First-principles data

Calculations on kesterite Cu2ZnSnSe4 with r2SCAN yield a hydrostatic bulk modulus of 64.1 GPa.
With r2SCAN, we obtain for Dy6Cu16Al7 (space group Fm-3m) a hydrostatic bulk modulus of 105 GPa.
Calculations on KNb13O33 (space group C2/m) with r2SCAN yield a hydrostatic bulk modulus of 164 GPa.
Calculations on RbK2AuO2 (space group Pnnm) with r2SCAN yield a hydrostatic bulk modulus of 25.2 GPa.